We ran HSE06+SOC on conduction electrons in BaAl(BO3)F2 [P6_3/m] and found that its thermopower at 900 K for a doping level of 1e+18 cm⁻³ is -543 μV K⁻¹, its thermopower at 900 K for a doping level of 1e+19 cm⁻³ is -347 μV K⁻¹, its thermopower at 900 K for a doping level of 1e+20 cm⁻³ is -173 μV K⁻¹ and its thermopower at 900 K for a doping level of 1e+21 cm⁻³ is -97 μV K⁻¹.
We ran r²SCAN-L on Ca2Cu2Ga [C2/m] and found that its N(E) within ~0.4 eV of E_F is 0.503 states/eV per atom.
We ran r2SCAN on Cu2AsS4 [I-42m] and found that its imaginary part of the interband dielectric function at 3 eV is 3.8 and its imaginary part of the interband dielectric function at 5 eV is 5.1.
We ran r2SCAN on Ti4FeAu3 [P4/mmm] (under biaxial strain of -1.5% in the (110) plane) and found that its N(E) within ~0.2 eV of E_F is 1.061 states/eV per atom, its E(ε) − E(0) is 5.087 meV atom⁻¹ and its average in-plane stress (σ_xx + σ_yy)/2 (tensile > 0) is -3.081 GPa.
We ran HSE06 on CdLa2VO6 [R-3] (in the MgLa2VO6 lattice) and found that its wavenumber of the lowest-lying optical phonon at the Brillouin zone centre (negative if imaginary) is -100.4 cm^-1.
When Cu3Au5 [P4/mmm] is calculated with r2SCAN, the volume-normalised absorption cross-section of a small spherical particle in water over 400–700 nm is 29 μm²/μm³ and the volume-normalised absorption cross-section of a small spherical particle in water over 700–1350 nm is 1.4 μm²/μm³.
When C14H28Cu2O20 (010) [P-1] (top layer HO (out of H2O), then H (out of H2O) and H) is calculated with r²SCAN+rVV10, the E − E_VBM of occupied surface states is 0.16 eV, the energy separation of unfilled surface states below the conduction-band bottom is 0.10 eV and the mean tensile surface stress (τ_11 + τ_22)/2 is 0.6 N/m.
When monoclinic As2Te3(001) with a rhombohedral TlSbTe2(11-20) overlayer is calculated with r²SCAN+rVV10, the W_sep is 0.46 J m⁻² and the shortest nearest-neighbour distance across the interface is 2.93 Å.
We ran r2SCAN on YScAl2 [Fm-3m] and found that its lightness (L*) is 82, its a* value is -3, its b* is 4 and its colour coordinate C* (CIELAB) is 5.
When Ca4Y3ScTe8 [R-3m] is calculated with r²SCAN+rVV10, the site-resolved magnetic moment (Sc) is 0.11 Bohr magnetons.
When HfN (01-12) [R-3m] is calculated with r2SCAN, the E_surf is 1.93 J m⁻².
We ran self-consistent phonons (a learned potential corrected by r²SCAN, on DFT's structure as the potential relaxed it when warm) on GaTaF6 [Fm-3m] (temperature: 300) and found that its lowest static mode wavenumber in the superlattice at room temperature from SCPH using an r2SCAN-corrected machine-learned force field is -17 cm^-1, its static-limit frequency of the lowest-lying mode that doubles the unit cell, from SCPH at room temperature with a machine-learned potential corrected to the r2SCAN level is -15 cm^-1, its static frequency of the lowest Γ-point optical phonon at room temperature from SCPH with an r2SCAN-corrected potential is -10 cm^-1, its lattice anharmonicity σ for thermal plus zero-point displacements at room temperature by SCPH with an r2SCAN-corrected machine-learning force field is 0.44, its SCPH atomic volume at room temperature using an r2SCAN-corrected potential is 23.02 Å3/atom and its anharmonicity score at room temperature for classical nuclei from SCPH with an r²SCAN-corrected ML potential is 0.48.
We ran r²SCAN+U and HSE06 on NiCoCr4S8 [F-43m] and found that its ω_LO,max is 398 cm^-1.
We ran r2SCAN on PrCoGe2 [Cmcm] and found that its elastic modulus c11 is 161 GPa, its elastic modulus c12 is 56.8 GPa, its elastic modulus c13 is 57.3 GPa, its elastic modulus c22 is 142 GPa, its elastic modulus c23 is 80.2 GPa and its elastic modulus c33 is 180 GPa.
When RaNi2F6 [P-31m] is calculated with HSE06, the calculated minimum direct energy gap is 6.39 eV and the calculated band gap in the presence of spin-orbit coupling is 6.20 eV.
We ran r2SCAN on LaPd4In2 (110) [I4/mmm] (top layer LaPd2, then Pd) and found that its vacuum work function is 3.49 eV.